DFT results

crystal & symmetry & theory & result \\
\hline
cubic Li$_{2}$MgIn & Fm$\bar{3}$m & vdW-DF-cx & volume of the conventional unit cell (Z = 4) 304.7 Å³ \\
In2AlP2As & P3m1 & DFT (r2SCAN) & volume of the conventional unit cell (12 atoms) 296.8 Å³; volume per atom 24.73 Å³ \\
FrBa2Ni2F9 & R3m & r2SCAN+U & cell volume (hexagonal axes, 42 atoms) 642.6 Å³; volume per atom 15.30 Å³ \\
FeCoNi4 & P21/m & DFT (r2SCAN) & unit cell volume (Z = 2) 129.1 Å³; volume per atom 10.75 Å³ \\
MgCuGa & P-62m & DFT (r2SCAN) & volume of the conventional unit cell 138.6 Å³; number of atoms in the cell 9 \\
triclinic LiNb$_{2}$O$_{5}$ & P1 & hybrid DFT (HSE06) & volume of the unit cell 183.8 Å³; number of atoms in the cell 16; volume per atom 11.49 Å³ \\
tetragonal MoRu$_{2}$Si & P4/mmm & MS-PBEl & volume of the conventional unit cell (4 atoms) 53.61 Å³; volume per atom 13.40 Å³ \\
cubic Cd$_{2}$Y & Fd$\bar{3}$m & MACE-MPA-0 (machine-learned potential) & cell volume V 598.4 Å³; number of formula units Z 8 \\
monoclinic Sc$_{4}$Zr$_{3}$Ta$_{4}$C$_{8}$ & C2/m & DFT (r2SCAN) & unit-cell volume 572.3 Å³; number of formula units Z 2; volume per atom 15.06 Å³ \\
cubic Ba$_{6}$ScPbO$_{2}$ & Fm$\bar{3}$m & DFT (r2SCAN) & cell volume (Z = 4) 1350 Å³; volume per atom 33.74 Å³ \\
orthorhombic Tb$_{3}$HfS$_{6}$ & Pnnm & r2SCAN+rVV10 & volume of the conventional unit cell (40 atoms) 828.4 Å³; volume per atom 20.71 Å³ \\
rhombohedral Ba$_{4}$PtTi$_{3}$O$_{12}$ & R$\bar{3}$m & DFT (r2SCAN) & cell volume V (hexagonal axes, 60 atoms) 814.2 Å³ \\
CsCl-type PdMn & - & DFT-LDA & unit-cell volume 27.25 Å³; number of formula units Z 1; volume per atom 13.62 Å³ \\
orthorhombic TiMoSi & Ima2 & DFT (r2SCAN) & volume of the conventional unit cell 177.4 Å³; number of formula units Z 4 \\
tetragonal Ca$_{2}$TiNi$_{3}$As$_{4}$ & P$\bar{4}$m2 & DFT (r2SCAN) & conventional cell volume (Z = 1) 170.7 Å³; volume per atom 17.07 Å³ \\
tetragonal Li$_{2}$Sb & P4/nmm & DFT (PBEsol) & unit-cell volume (6 atoms) 116.5 Å³ \\
Sc2SbSe & R-3m & DFT-LDA & cell volume (hexagonal axes, Z = 3) 255.8 Å³; volume per atom 21.31 Å³ \\
trigonal KScSe$_{2}$ & P3m1 & PET-OMAD-S+D3(BJ) (machine-learned potential) & cell volume V 105.8 Å³; number of atoms in the cell 4 \\
tetragonal AgCuB$_{2}$S$_{4}$ & I$\bar{4}$ & r2SCAN+rVV10 & volume of the unit cell (Z = 2) 240.0 Å³ \\
monoclinic HgCd$_{3}$SSe$_{3}$ & Cm & DFT (PBEsol) & unit-cell volume 438.4 Å³; number of formula units Z 2; volume per atom 27.40 Å³ \\
tetragonal GdCo$_{2}$SnGe & I4mm & DFT (PBE) & volume of the unit cell (Z = 2) 179.3 Å³; volume per atom 17.93 Å³ \\
HfWN2 & P-6m2 & r2SCAN+SOC & volume of the conventional unit cell 50.19 Å³; number of formula units Z 1 \\
RbMn2S4 & P2/m & DFT (r2SCAN) & cell volume V 165.1 Å³; number of atoms in the cell 7 \\
triclinic Zn$_{4}$SnGeSi$_{2}$N$_{8}$ & P1 & WC & unit cell volume 182.5 Å³; number of formula units Z 1; volume per atom 11.40 Å³ \\